r2SCAN+rVV10 with independent particles and HSE06's gap gives monoclinic Ge₂SeS₂ (#9) (gap: HSE06, wavelength: 589, thickness: 500) a polarization anisotropy of the absorption onset of 0.08 eV, an optical absorption coefficient α at 589 nm of 0.00 per μm, a theoretical maximum solar cell efficiency for a film 500 nm thick of 10.3 % and an IPA optical dielectric constant of 6.45.

r2SCAN with independent particles and HSE06's gap gives tetragonal Cu₄HfTe₄ (#121) (gap: HSE06, wavelength: 800, thickness: 500) a polarization anisotropy of the absorption onset of 0.22 eV, an optical absorption coefficient α at 800 nm of 0.00 per μm, a theoretical maximum solar cell efficiency for a film 500 nm thick of 14.4 % and an IPA optical dielectric constant of 9.26.